Calculated properties

## monoclinic Eu2CmTaO6 in P21/c, monoclinic
r²SCAN results
remark: One structure of this formula that might lie lower, Eu2CmTaO6 (structure by analogy, space group Pc, with 20 atoms in its primitive cell), went uncalculated, so the energy above the hull may be too low
energy above the convex hull: 12 meV atom⁻¹

## monoclinic MnNbS4 in P2/m, monoclinic
r2SCAN+rVV10 results
remark: metallic, and in good metals electrons carry most of the heat
B/G: 1.82
longitudinal sound velocity: 3.96 km s⁻¹
transverse sound velocity: 2.23 km s⁻¹
mean sound velocity vm: 2.48 km s⁻¹
Debye characteristic temperature: 273 K
minimum lattice thermal conductivity: 0.64 W/(m·K)

## rhombohedral Sr4RuO6 in R-3c, rhombohedral
r²SCAN results
energy above the convex hull: 0.0 meV atom⁻¹
energy of cohesion: 5.36 eV/atom
theoretical density: 5.59 g/cc

## rhombohedral Cs2Li2ZnF6 in R-3m, rhombohedral
r²SCAN results
volume per atom: 16 Å^3/atom

## cubic Mg3TiPt2 in Fd-3m, cubic
r²SCAN results
absorption cross section per unit volume of a small sphere in water from 400 to 700 nm: 14 μm²/μm³
absorption cross section per unit volume of a small sphere in water from 700 to 1350 nm: 3.6 μm²/μm³

## orthorhombic ZrSnS3 in Pnma, orthorhombic, point defect Sn_Zr, in the growth that favours it most
r2SCAN+rVV10 with HSE06 band edges results
defect formation energy at mid-gap: 0.33 eV

## Pa2ZnSi2 in P4/mbm
r²SCAN results
modulus of rigidity: 74 GPa
elastic modulus (E): 183 GPa

## tetragonal RbKAu4P2 in I-4m2, tetragonal
r2SCAN+rVV10 results
energy above the convex hull: 58 meV atom⁻¹
energy of cohesion: 3.37 eV/atom
theoretical density: 6.70 g/cc
ΔEf with SOC: -0.352 eV/atom

## rhombohedral Ba4O3 in R-3m, rhombohedral
r2SCAN+rVV10 results
per-atom electron population of the occupied Ba(5p) states: 5.8
normalized first moment of the occupied Ba 5p projected density of states about EF: -14.21 eV
per-atom electron population of the occupied O(2p) states: 5.3
normalized first moment of the occupied O 2p projected density of states about EF: -4.18 eV

## In6S7(001) [P21/m] deposited on GeO2(01-11) [P3121], lattice match 2
r2SCAN+rVV10 results
shortest interatomic distance across the interface: 2.16 Å

## orthorhombic Pd2Sb in Cmc21, orthorhombic
HSE06 + SOC results
ratio of electrical conductivity to relaxation time at 300 K without doping: 210 ×10¹⁸ per Ω m s
ratio of electrical conductivity to relaxation time at 600 K without doping: 210 ×10¹⁸ per Ω m s
ratio of electrical conductivity to relaxation time at 900 K without doping: 210 ×10¹⁸ per Ω m s

## RbAgC2 in P4/mmm
CAM-B3LYP results
calculated smallest direct gap: 6.711 eV

## monoclinic Pt3In2Sn2 in C2/m, monoclinic
r²SCAN results
stiffness matrix element C11: 169 GPa
stiffness matrix element C12: 92.5 GPa
stiffness matrix element C13: 95.2 GPa
stiffness matrix element C22: 170 GPa
stiffness matrix element C23: 97.2 GPa
stiffness matrix element C33: 179 GPa

## hexagonal Ni3In2Ge in P6/mmm, hexagonal, on the lattice of Ni3In2Sn
GGA-PBEsol results
remark: without LO-TO splitting
maximum zone-center phonon frequency (no LO-TO splitting): 254 cm^-1

## trigonal EuMn2As2 in P-3m1, trigonal
r²SCAN results
formation energy per atom: -0.9 eV/atom

## Mg2Ge3O8 in C2/m
DD-r2SCANH with spin-orbit coupling results
calculated bandgap energy: 7.0 eV

## monoclinic Ba3Pd2As4 in C2/m, monoclinic
r2SCAN+rVV10 results
per-atom electron population of the occupied Ba(5p) states: 6.0
normalized first moment of the occupied Ba 5p projected density of states about EF: -13.33 eV
per-atom electron population of the occupied Pd(4d) states: 9.5
normalized first moment of the occupied Pd 4d projected density of states about EF: -2.77 eV
per-atom electron population of the occupied As(4s) states: 1.7
normalized first moment of the occupied As 4s projected density of states about EF: -10.73 eV

## CsRb2GaAs2 in Ibam
r2SCAN+rVV10 results
Bader volume averaged over Cs sites: 38.8 Å^3
Bader volume averaged over Rb sites: 32.7 Å^3
Bader volume averaged over Ga sites: 17.2 Å^3
Bader volume averaged over As sites: 44.2 Å^3

## cubic DyCu4Au in F-43m, cubic
r²SCAN results
reflection dip wavelength λ_dip: 640 nm
reflectivity at the dip: 39 %

## TbNi12B6 in R-3m
r²SCAN results
formation energy per atom: -0.4 eV/atom

## tetragonal MgZn2Al2 in I4/mmm, tetragonal
r²SCAN results
per-atom electron population of the occupied Zn(3d) states: 9.9
normalized first moment of the occupied Zn 3d projected density of states about EF: -7.72 eV
per-atom electron population of the occupied Al(3p) states: 2.8
normalized first moment of the occupied Al 3p projected density of states about EF: -3.60 eV

## cubic PtGaGe in F-43m, cubic
r²SCAN results
remark: without LO-TO splitting
maximum zone-center phonon frequency (no LO-TO splitting): 163 cm^-1

## triclinic C9H10EuNO12 in P-1, triclinic
r2SCAN+rVV10 results
total magnetic moment per atom: 0.2 μB/atom

## triclinic C22H24Cd2N6O14 in P-1, triclinic
r2SCAN+rVV10 results
effective mass mn* for electrons 17° away from [101]: 4.7 m₀
effective mass mn* for electrons 29° away from [1−1−1]: 12 m₀
effective mass of electrons at an angle of 15° to the crystallographic b axis: 15 m₀

## tetragonal FeNi2InN in P4/mmm, tetragonal
r²SCAN results
stiffness matrix element C11: 297 GPa
stiffness matrix element C12: 134 GPa
stiffness matrix element C13: 116 GPa
stiffness matrix element C33: 347 GPa
stiffness matrix element C44: 72.5 GPa
stiffness matrix element C66: 74.0 GPa

## monoclinic GeSi2O6 in C2/c, monoclinic, point defect Al_Si
r2SCAN with HSE06 band edges results
remark: further charges may be stable
ε(0/-1) − Ev: 2.43 eV
Ec − ε(0/-1): 4.20 eV

## La2Rh4ZnGa3 in P-4m2
r²SCAN results
per-atom electron population of the occupied La(5d) states: 2.0
normalized first moment of the occupied La 5d projected density of states about EF: -2.73 eV
per-atom electron population of the occupied La(4f) states: 0.2
normalized first moment of the occupied La 4f projected density of states about EF: -1.86 eV
per-atom electron population of the occupied Rh(4d) states: 8.5
normalized first moment of the occupied Rh 4d projected density of states about EF: -2.39 eV

## hexagonal K2Se2 in P-62m, hexagonal
HSE06 + SOC results
thermoelectric power of the undoped crystal parallel to the a axis at 900 K: 189 uV/K
thermoelectric power of the undoped crystal parallel to the c axis at 900 K: -794 uV/K

## Ni2CoCuIn2 in P3m1, -3% biaxial strain in the (0001) plane
GGA-PBEsol results
average DOS within approximately ±0.2 eV of the Fermi level: 0.650 states/eV per atom
spin polarisation of the electronic states near the Fermi level: -7.90 %
maximum spin magnetic moment on a single atom: 0.541 μB
E_strained − E_unstrained: 26.80 meV atom⁻¹
average in-plane stress (tensile positive): -10.29 GPa

## monoclinic P2Se in C2/m, monoclinic
r2SCAN+rVV10 shifted to the HSE06 gap results
calculated absorption edge offset above Eg: 0.90 eV
direct absorption onset at α = 10 μm⁻¹: 2.41 eV
direct absorption coefficient at 589 nm: 1.3 per μm
η_max of an ideal 0.5 μm thick solar cell (direct transitions only): 19.6 %

## glassy As0.1Te0.78Se0.12
r2SCAN+rVV10 results
remark: a learned potential made the glass
density (d): 5.531 g/cc
elastic modulus (E): 19.314 GPa
mean coordination number ⟨r⟩: 2.293
mean bond length ⟨d⟩: 2.750 Å
ΔE_form: 0.107 eV/atom

## NbSe2Cl2 in P-1, interstitial H
r2SCAN+rVV10 with HSE06 band edges results
ε(+1/0) − Ev: 0.23 eV
Ec − ε(+1/0): 1.65 eV
ε(0/-1) − Ev: 0.83 eV
Ec − ε(0/-1): 1.05 eV